Simulation summary

We ran r2SCAN on Au2AgCu2Sn2 [C2/m] and found that its average distance from the Sn site to its 13 nearest neighbors is 3.093 angstrom.